{"formula": "Bi2KLiO6", "sg": "#146", "xc": "PBEsol", "volume of the unit cell (hexagonal axes, 30 atoms) [Å³]": 411.8, "volume per atom [Å³]": 13.73}
{"formula": "ordered Ca0.5Ba0.5S", "sg": "#166", "xc": "SevenNet-0+D3(BJ) (machine-learned potential)", "volume of the unit cell (hexagonal axes, 12 atoms) [Å³]": 326.2}
{"formula": "Sr4ZnIn", "sg": "P4/mmm", "xc": "AM05", "volume of the unit cell (6 atoms) [Å³]": 219.4}
{"formula": "chalcopyrite CdSnP2", "sg": "I-42d", "xc": "r2SCAN", "volume of the unit cell [Å³]": 408.2, "number of formula units Z": 4, "volume per atom [Å³]": 25.51}
{"formula": "Mg4SSeTe2", "sg": "P1", "xc": "PBEsol", "volume of the unit cell (16 atoms) [Å³]": 455.3, "volume per atom [Å³]": 28.45}
{"formula": "wolframite-type MoNiO4", "xc": "PBEsol", "remark": "not the ground state", "volume of the unit cell (Z = 2) [Å³]": 122.7, "volume per atom [Å³]": 10.23}
{"formula": "Cd", "sg": "Fm-3m", "xc": "r2SCAN", "volume of the unit cell [Å³]": 87.24, "number of atoms in the cell": 4}
{"formula": "Hf3ZrO8", "sg": "P-42m", "xc": "LDA", "volume of the unit cell [Å³]": 127.8, "number of formula units Z": 1, "volume per atom [Å³]": 10.65}
{"formula": "ISbTe", "sg": "#12", "xc": "r2SCAN+D4", "volume of the unit cell (12 atoms) [Å³]": 435.4, "volume per atom [Å³]": 36.28}
{"formula": "ClCsF6", "sg": "#166", "xc": "AM05", "volume of the unit cell (hexagonal axes) [Å³]": 440.3, "number of atoms in the cell": 24, "volume per atom [Å³]": 18.35}
{"formula": "C2GaGeHf4", "sg": "#187", "xc": "HSE06", "volume of the unit cell (Z = 1) [Å³]": 128.7}
{"formula": "elpasolite Cs2F6NaY", "sg": "#225", "xc": "r2SCAN", "volume of the unit cell [Å³]": 735.6, "number of formula units Z": 4}
{"formula": "La4Ni3Sn4", "sg": "R3", "xc": "r2SCAN", "volume of the unit cell (hexagonal axes, Z = 3) [Å³]": 826.6}
{"formula": "O6Os2Sr", "sg": "#51", "xc": "r2SCAN", "volume of the unit cell (Z = 2) [Å³]": 229.7, "volume per atom [Å³]": 12.76}
{"formula": "Cl6GeKTl", "sg": "#216", "xc": "r2SCAN+rVV10", "volume of the unit cell (Z = 4) [Å³]": 901.6}
{"formula": "TiAuIn", "sg": "Cmcm", "xc": "r2SCAN", "volume of the unit cell (Z = 4) [Å³]": 225.8}
{"formula": "Co3MoNi3Ta", "sg": "#6", "xc": "PBEsol", "volume of the unit cell [Å³]": 91.70, "number of atoms in the cell": 8}
{"formula": "AuInMgS2", "sg": "#129", "xc": "r2SCAN+rVV10", "volume of the unit cell [Å³]": 191.8, "number of formula units Z": 2, "volume per atom [Å³]": 19.18}
{"formula": "B2InN4Sc", "sg": "#156", "xc": "LDA", "volume of the unit cell [Å³]": 78.68, "number of atoms in the cell": 8}
{"formula": "S5TaV", "sg": "#6", "xc": "PBE", "volume of the unit cell [Å³]": 155.5, "number of atoms in the cell": 7, "volume per atom [Å³]": 22.21}
{"formula": "Br2Cl2Zr", "sg": "#13", "xc": "HSE06+D3(BJ)", "volume of the unit cell [Å³]": 292.6, "number of atoms in the cell": 10}
{"formula": "BiO4Si2", "sg": "#5", "xc": "r2SCAN+rVV10", "volume of the unit cell (140 atoms) [Å³]": 2290}
{"formula": "WTaAl4", "sg": "Imma", "xc": "PBE", "volume of the unit cell [Å³]": 377.7, "number of formula units Z": 4, "volume per atom [Å³]": 15.74}
{"formula": "Ca7Mn6O23SrTi2", "sg": "#1", "xc": "r2SCAN+U", "volume of the unit cell (Z = 1) [Å³]": 432.9}